DFT results

DFT-r2SCAN run on Cd5TeSe4 (space group I-4) finished: volume of the unit cell = 600.6 Å³, number of formula units Z = 2
DFT-r2SCAN run on Zr9C4O2 (space group No. 165) finished: volume of the unit cell (Z = 2) = 452.4 Å³
PBE+D3(BJ) run on In3AlP2Sb2 (space group No. 38) finished: conventional cell volume = 452.6 Å³, number of atoms in the cell = 16, volume per atom = 28.29 Å³
DFT-r2SCAN run on pyrite-type RuTe2 finished: conventional cell volume = 267.4 Å³, number of atoms in the cell = 12